Simulation summary

La3Ag3Al (C2/m) / r2SCAN / energy above hull 49 meV/atom / cohesive energy 3.72 eV/atom / states at Fermi level 0.96 per eV per atom / unenhanced Sommerfeld coefficient 15.82 mJ/(mol K²) / density 6.73 g/cm³
hafnium manganese silicide (Hf<sub>2</sub>Mn<sub>3</sub>Si) (No. 12) / r2SCAN / energy above hull 60 meV/atom / cohesive energy 4.91 eV/atom / states at Fermi level 0.67 per eV per atom / unenhanced Sommerfeld coefficient 9.48 mJ/(mol K²) / density 10.1 g/cm³ / formation energy with spin-orbit coupling -0.402 eV/atom
intermetallic Sc<sub>2</sub>AgAl (No. 225) / r2SCAN / energy above hull 7 meV/atom / cohesive energy 4.00 eV/atom / states at Fermi level 0.58 per eV per atom / unenhanced Sommerfeld coefficient 5.52 mJ/(mol K²) / density 4.67 g/cm³
intermetallic BaSr<sub>2</sub>Al<sub>2</sub>Sn<sub>2</sub> (No. 71) / r2SCAN / energy above hull 0.0 meV/atom / cohesive energy 3.39 eV/atom / states at Fermi level 0.30 per eV per atom / unenhanced Sommerfeld coefficient 4.90 mJ/(mol K²) / density 4.31 g/cm³ / formation energy with spin-orbit coupling -0.634 eV/atom
MgNb2Ru5B2 (P4/mbm) / r2SCAN / energy above hull 20 meV/atom / cohesive energy 6.25 eV/atom / states at Fermi level 0.54 per eV per atom / unenhanced Sommerfeld coefficient 12.7 mJ/(mol K²) / density 9.42 g/cm³
intermetallic Mg<sub>2</sub>Cu<sub>3</sub>In (No. 194) / r2SCAN / energy above hull 0.0 meV/atom / cohesive energy 3.05 eV/atom / states at Fermi level 0.26 per eV per atom / unenhanced Sommerfeld coefficient 3.66 mJ/(mol K²) / density 6.13 g/cm³
intermetallic NiRh<sub>4</sub>Ga<sub>3</sub> (No. 166) / r2SCAN / energy above hull 0.0 meV/atom / cohesive energy 4.96 eV/atom / states at Fermi level 0.50 per eV per atom / unenhanced Sommerfeld coefficient 9.44 mJ/(mol K²) / density 10.65 g/cm³
nickel palladium telluride (NiPd<sub>3</sub>Te<sub>2</sub>) (No. 72) / r2SCAN / energy above hull 115 meV/atom / cohesive energy 3.80 eV/atom / states at Fermi level 0.67 per eV per atom / unenhanced Sommerfeld coefficient 9.42 mJ/(mol K²) / density 9.71 g/cm³ / formation energy with spin-orbit coupling -0.204 eV/atom